We ran r²SCAN on vanadium(II) sulfide in Fm$\bar{3}$m, #225 (remark: not the ground state) and found that its volume of the unit cell (Z = 4) is 135.9 Å³.

When cesium manganese(II) hexacyanoferrate(II) in Fm$\bar{3}$m, #225 is calculated with r²SCAN+rVV10, the unit-cell volume (64 atoms) is 1137 Å³.

When indium copper oxide (In$_{3}$Cu$_{5}$O$_{4}$) in C2, #5 is calculated with SevenNet-l3i5 (machine-learned potential), the volume of the conventional unit cell (Z = 2) is 388.0 Å³.

We ran rev-vdW-DF2 on TiSiC$_{2}$ in P3m1, #156 and found that its volume of the unit cell (8 atoms) is 94.06 Å³.

We ran HSE06+D3 on stannite InZn$_{2}$CuS$_{4}$ in I$\bar{4}$2m, #121 and found that its conventional cell volume is 318.9 Å³ and its number of formula units Z is 2.

When Cu$_{2}$RhTi$_{2}$Ge$_{2}$Si$_{2}$ in P2$_{1}$2$_{1}$2$_{1}$, #19 is calculated with r²SCAN, the volume of the unit cell is 514.4 Å³, the number of formula units Z is 4 and the volume per atom is 14.29 Å³.

When Sc4InN5 in I4/mmm is calculated with GGA-PBEsol, the unit cell volume is 229.9 Å³, the number of formula units Z is 2 and the volume per atom is 11.49 Å³.

We ran PET-OMat-S (machine-learned potential) on Ca4Mg in P-421c and found that its unit-cell volume is 392.8 Å³ and its number of atoms in the cell is 10.

We ran HSE06+D3(BJ) on C$_{6}$H$_{16}$Cu$_{2}$N$_{2}$O$_{12}$ in P$\bar{1}$, #2 and found that its unit cell volume (38 atoms) is 351.5 Å³.

When half-Heusler HfIrBi in F-43m is calculated with r²SCAN+rVV10, the conventional cell volume (12 atoms) is 262.1 Å³ and the volume per atom is 21.84 Å³.

When the Zr-Al compound Zr$_{4}$Al in I4/m, #87 is calculated with LDA, the cell volume (Z = 2) is 202.9 Å³.

We ran r²SCAN on Li2Mg5Ni3O10 in P1 and found that its conventional cell volume (20 atoms) is 177.4 Å³ and its volume per atom is 8.870 Å³.